At the r²SCAN level, monoclinic Y4CoPt [C2/c] shows a formation energy of -0.48 eV/atom.
At the PET-OMATPES (a learned potential that was trained on r2SCAN), at its own relaxed structure and not DFT's level, cubic Pd2TiIn [Fm-3m] shows a formation energy of -0.62 eV/atom.
According to PET-OMat-S (machine-learned potential), trigonal TiVNb2S8 [P-3m1] (remark: doubtful: it includes the strain energy of another functional's geometry) has a formation energy of -1.01 eV/atom.
According to RPA@r2SCAN, rock-salt HgSe has a formation energy of -0.08 eV/atom. Experiment gives HgSe (F-43m) a formation enthalpy of -10.4 kcal/mol (298 K).
According to HSE06+D3, Hg3(BF4)2F4 [C2/c] has a formation energy of -2.21 eV/atom.
At the GGA-PBEsol level, Ta3Nb3W4Mo2 [I4/mmm] shows a formation energy of -0.11 eV/atom.
At the r²SCAN level, monoclinic La3RuAg2 [P2/m] shows a formation energy of -0.25 eV/atom.
According to SCAN, tetragonal TaFeNi2 [P4/mmm] (remark: doubtful: it includes the strain energy of another functional's geometry) has a formation energy of -0.17 eV/atom.
At the r²SCAN level, trigonal La2Au4SnSb [P-3m1] shows a formation energy of -0.82 eV/atom.
According to r²SCAN, orthorhombic InAl4AsSb4 [Imm2] has a formation energy of -0.30 eV/atom.
According to r2SCAN+U, trigonal LaNiNpO6 [P-31c] has a formation energy of -2.62 eV/atom.
According to r²SCAN, D023-VAl3 has a formation energy of -0.26 eV/atom. Measurements on VAl3 (ξ, I4/mmm) find a formation enthalpy of -110 kJ/mol.